First-principles data

crystal, symmetry, theory, result
tetragonal TiNi₆Bi, No. 123, GGA-PBEsol, volume of the unit cell (8 atoms) 98.68 Å³
Na2CdGe2Se6, Cc, r²SCAN, unit-cell volume (44 atoms) 1230 Å³; volume per atom 27.95 Å³
rhombohedral InCu₃O₂, No. 166, GGA-PBE, "volume of the unit cell (hexagonal axes, 18 atoms) 295.4 Å³; volume per atom 16.41 Å³"
tetragonal CuGa₃As₂Se₂, No. 115, HSE, unit cell volume 180.5 Å³; number of atoms in the cell 8
rhombohedral Li₂Be₃Si, No. 166, r²SCAN, "conventional cell volume (hexagonal axes, Z = 3) 198.9 Å³"
monoclinic LaGaSe₂, No. 4, PET-OMAD-S (machine-learned potential), unit-cell volume (8 atoms) 193.3 Å³
Tl2Ga2SeTe3, Fmm2, GGA-PBEsol, cell volume V 908.8 Å³; number of formula units Z 4
orthorhombic La₂GaSi₃, No. 25, r2SCAN+SOC, unit cell volume (Z = 1) 132.7 Å³; volume per atom 22.11 Å³
Si7C4Ge3, Imm2, MACE-MPA-0 (machine-learned potential), unit-cell volume 398.9 Å³; number of formula units Z 2; volume per atom 14.25 Å³
cubic Na₃CoH₆, No. 225, r²SCAN, unit cell volume 390.0 Å³; number of formula units Z 4
tetragonal V₄WRu, No. 123, GGA-PBEsol, unit-cell volume 80.12 Å³; number of atoms in the cell 6
hexagonal LiZnGa, No. 187, r²SCAN, unit cell volume (Z = 1) 46.68 Å³; volume per atom 15.56 Å³
orthorhombic YCoB₄, No. 55, GGA-PBE, unit cell volume (24 atoms) 227.3 Å³
cubic CsMnCl₃, -, PET-OMat-S (machine-learned potential), volume of the conventional unit cell (Z = 1) 137.0 Å³; volume per atom 27.40 Å³
tetragonal Mg₃Sb₂, No. 137, r2SCAN+rVV10, cell volume V 290.8 Å³; number of formula units Z 2
cristobalite-type BPO₄, No. 82, revPBE, unit cell volume 136.1 Å³; number of formula units Z 2
tetragonal Hg₇S₅Se₂, No. 119, Stillinger-Weber (force field), unit cell volume 726.5 Å³; number of formula units Z 2
monoclinic TlNaCdS₂, No. 13, GGA-PBEsol, unit-cell volume 306.2 Å³; number of atoms in the cell 10; volume per atom 30.62 Å³
rhombohedral BeAl₂Ta₂O₉, No. 167, HSE, "conventional cell volume (hexagonal axes, 84 atoms) 804.7 Å³; volume per atom 9.580 Å³"
KLaSn2O6, C2/m, TM, volume of the unit cell (Z = 2) 376.0 Å³
monoclinic Nb₂O₅, No. 11, PBE+D3(BJ), volume of the conventional unit cell 180.6 Å³; number of formula units Z 2
monoclinic Ga₂Al₂Bi₃Sb, No. 5, GGA-PBEsol, volume of the unit cell (Z = 2) 497.6 Å³; volume per atom 31.10 Å³
orthorhombic Sr₂YInTe₅, No. 36, r²SCAN, unit cell volume 1252 Å³; number of atoms in the cell 36
hexagonal PbTe, No. 194, r²SCAN, volume of the conventional unit cell (Z = 2) 141.7 Å³
monoclinic Rb₂TeO₄, No. 12, HSE, unit-cell volume 603.1 Å³; number of atoms in the cell 28
rhombohedral Ba₃LaY₃O₉, No. 146, GGA-PBEsol, unit cell volume (hexagonal axes) 833.0 Å³; number of atoms in the cell 48
orthorhombic K₂NaFeO₃, No. 67, r2SCAN+U, volume of the conventional unit cell 455.0 Å³; number of formula units Z 4; volume per atom 16.25 Å³
rhombohedral NaLiSiB₃, No. 166, r2SCAN+rVV10, conventional cell volume (hexagonal axes) 496.1 Å³; number of formula units Z 6
Cu3P, Pm-3m, PBEsol+D3(BJ), volume of the conventional unit cell 78.05 Å³; number of formula units Z 1
tetragonal Al₂NP, No. 115, GGA-PBEsol, volume of the conventional unit cell (Z = 1) 59.03 Å³
orthorhombic YSi, No. 62, r²SCAN, unit cell volume 361.9 Å³; number of formula units Z 8
tetragonal BaTiN₂, No. 122, PET-MAD-S 1.6 (machine-learned potential), unit cell volume 271.6 Å³; number of atoms in the cell 16